| Crystal | Symmetry | Functional | Gap slope with pressure [meV/GPa] | Theoretical gap slope with log volume [eV] | Theoretical least direct gap slope with log volume [eV] | Log moment slope with log volume | Hydrostatic bulk modulus [GPa] |
|---|---|---|---|---|---|---|---|
| potassium jarosite (KFe₃(SO₄)₂(OH)₆) | - | r²SCAN+U | -28.0 | 1.36 | 1.43 | 0.04 | 48.6 |
| BaMnS2 | P4/nmm | r²SCAN+rVV10 | -65.5 | 3.50 | 3.50 | 0.21 | 53.3 |